Simulation summary

crystal	space group	case	theory	remark	result
hexagonal Cd(0001)/trigonal CaZn₂P₂(0001) Schottky contact	-	-	r²SCAN+rVV10 with HSE06 band edges	this method failed a lab check: a barrier's change between two metals on one substrate	electron injection barrier 1.05 eV; hole injection barrier 0.44 eV
Ag₄SBr₂	P2₁/m	-	hybrid DFT (HSE06)	-	calculated bandgap 1.59 eV
ordered TiGe₀.₂₅Si₀.₇₅(100) surface	P2₁/m	-	DFT (r2SCAN)	-	vacuum work function 3.94 eV
CaAg2Ge	Cm	-	DFT (r2SCAN)	-	reflectance at 450 nm 52 %; reflectance at 550 nm 54 %; reflectance at 633 nm 52 %; reflectance at 650 nm 51 %
In₂TeO₆(112̄0) surface	P321	-	DFT (r2SCAN)	-	surface energy γ 1.34 J/m2
Tl₂Cu₂TiTe₄	C222	-	r²SCAN+rVV10	-	valence-band separation Ev1 − Ev2 0.46 eV
GdCrB₄	Pbam	-	DFT (r2SCAN)	-	shear modulus G 206 GPa; tensile modulus 460 GPa
SiGe(100)–Ti₃SiC₂ interface	-	-	DFT (r2SCAN)	-	specific interface energy γi 1.18 J/m2
HfSeHBr	-	neutral Se vacancy in a sheet, 36-atom cell	EV93	doubtful	ionization potential 4.69 eV
LaMg₂Zn₄	I4/mmm	-	DFT (r2SCAN)	-	ρλ along the worst axis 20.1 ×10⁻¹⁶ Ω m²
SiGe(110)–RhIn interface	-	-	r²SCAN with HSE06 band edges	this method failed its lab check	electron injection barrier 0.77 eV; hole injection barrier 0.26 eV
C₁₀H₂₀MgO₁₂	P1̄	-	r²SCAN+rVV10	-	average Mg Bader charge 1.78 e; average H Bader charge 0.42 e; average C Bader charge 0.52 e; average O Bader charge -1.28 e
CsTbZnSe3	Cmcm	Cs on Tb's site	hybrid DFT (HSE06)	further charges may be stable; 4f levels left out	(-2/0) level relative to the valence band maximum 1.01 eV; (-2/0) level's depth below the conduction band minimum 1.97 eV
GeS₂	P4₂/nmc	strained +1.2% in shear between [100] and [001]	HSE06+D3(BJ)	-	calculated lowest direct bandgap 2.550 eV
GeSb6S10	R-3m	-3% biaxial strain in the (0001) plane	r²SCAN+rVV10	-	lattice strain perpendicular to the (0001) planes 2.777 %
LiBiSe2	R-3m	-	hybrid DFT (HSE06)	-	calculated bandgap 1.57 eV
AgAlGeS4	I-4	electrons	r²SCAN with spin–orbit coupling	-	thermoelectric power at 600 K and a carrier density of 1e+18 cm⁻³ -750 uV/K; thermoelectric power at 600 K and a carrier density of 1e+19 cm⁻³ -552 uV/K; thermoelectric power at 600 K and a carrier density of 1e+20 cm⁻³ -354 uV/K; thermoelectric power at 600 K and a carrier density of 1e+21 cm⁻³ -163 uV/K
ScNi2Ga2	I4/mmm	-	DFT (r2SCAN)	-	imaginary part of the interband dielectric function at 3 eV 13; imaginary part of the interband dielectric function at 5 eV 6.8
MgVSi2O6	C2/c	-	r²SCAN+U	-	elastic stiffness C44 73.2 GPa; elastic stiffness C55 76.8 GPa; elastic stiffness C66 97.1 GPa; elastic stiffness C15 25.0 GPa; elastic stiffness C25 -4.9 GPa; elastic stiffness C35 4.5 GPa
Ca₃Cu₂Zn₂As₄(011̄3) surface	P3̄m1	Zn-terminated, with As beneath, from the bulk band edges	DFT (r2SCAN)	-	surface ionization potential 3.34 eV
Ni₄Pt₃Zn	C2	-	DFT (r2SCAN)	-	3d-projected electron count per Ni site in the occupied bands 8.8; centre of gravity of the occupied Ni 3d states with respect to the Fermi energy -2.01 eV; 5d-projected electron count per Pt site in the occupied bands 9.1; centre of gravity of the occupied Pt 5d states with respect to the Fermi energy -3.73 eV; 3d-projected electron count per Zn site in the occupied bands 10; centre of gravity of the occupied Zn 3d states with respect to the Fermi energy -7.39 eV
Cu₃VTe₂Se₂(110) surface	Cmm2	terminated by a half-occupied layer of Cu, with Te beneath	DFT (r2SCAN)	-	empty surface state depth below EC 0.13 eV; isotropic part of the surface stress tensor (positive for tension) 0.2 N/m
monoclinic HfO₂	P2₁/c	sulfur-nitrogen pair (S_O–Nᵢ)	PBE0	S_O–N_i(+6) may not be converged; S_O–N_i can rearrange into a lower defect; N_i can rearrange into a lower defect; a level of S_O–N_i may be missing	association energy for S_O⁺⁴ + Nᵢ⁺² ⇌ (S_O-Nᵢ)⁺⁶ (isolated defects minus complex) -0.94 eV
FeCo2	Cmmm	-	DFT (r2SCAN)	-	ρλ along the worst axis 9.02 ×10⁻¹⁶ Ω m²; spin polarisation of the current 60 %